Calculated properties

Pb3SnSeSTe2 (Pm), Pm configuration, 20% heteroatomic pairs; vdW-DF3-opt1 (remark: doubtful: it includes the strain energy of another functional's geometry); energy measured from that of the Pm ordering with an unlike-pair fraction of 40%: -2.751 meV per atom